Compound & Space group & Functional & Result \\
\hline
Fe3Rh4 & I4/mmm, #139 & DFT-r2SCAN & energy above the convex hull 101 meV per atom; cohesive energy per atom 5.21 eV per atom; total DOS at the Fermi energy 0.52 per eV per atom; bare Sommerfeld coefficient 8.61 mJ/(mol K²); ρ 10.19 g/cc \\
YGe & I4_1/amd, #141 & DFT-r2SCAN & energy above the convex hull 29 meV per atom; cohesive energy per atom 4.95 eV per atom; total DOS at the Fermi energy 0.64 per eV per atom; bare Sommerfeld coefficient 3.04 mJ/(mol K²); ρ 5.87 g/cc \\
BaRuGe2 & P2_1/m, #11 & DFT-r2SCAN & energy above the convex hull 115 meV per atom; cohesive energy per atom 4.48 eV per atom; total DOS at the Fermi energy 0.51 per eV per atom; bare Sommerfeld coefficient 4.76 mJ/(mol K²); ρ 7.06 g/cc \\
Mg3Ni2Cu & Cmmm & DFT-r2SCAN & energy above the convex hull 67 meV per atom; cohesive energy per atom 3.12 eV per atom; total DOS at the Fermi energy 0.45 per eV per atom; bare Sommerfeld coefficient 6.30 mJ/(mol K²); ρ 4.95 g/cc \\
ScPd5Sn & P4/mmm & DFT-r2SCAN & energy above the convex hull 11 meV per atom; cohesive energy per atom 4.68 eV per atom; total DOS at the Fermi energy 0.21 per eV per atom; bare Sommerfeld coefficient 3.57 mJ/(mol K²); ρ 9.65 g/cc; formation energy per atom including spin-orbit coupling -0.705 eV per atom \\
ScZrAs & P4/nmm & DFT-r2SCAN & energy above the convex hull 63 meV per atom; cohesive energy per atom 5.24 eV per atom; total DOS at the Fermi energy 0.87 per eV per atom; bare Sommerfeld coefficient 6.18 mJ/(mol K²); ρ 5.78 g/cc \\
TiAl2Si & I4/mmm, #139 & DFT-r2SCAN & energy above the convex hull 28 meV per atom; cohesive energy per atom 4.54 eV per atom; total DOS at the Fermi energy 0.45 per eV per atom; bare Sommerfeld coefficient 4.20 mJ/(mol K²); ρ 3.64 g/cc \\
Fe2MnGa & Immm, #71 & DFT-r2SCAN & energy above the convex hull 78 meV per atom; cohesive energy per atom 3.91 eV per atom; total DOS at the Fermi energy 0.60 per eV per atom; bare Sommerfeld coefficient 5.64 mJ/(mol K²); ρ 7.66 g/cc \\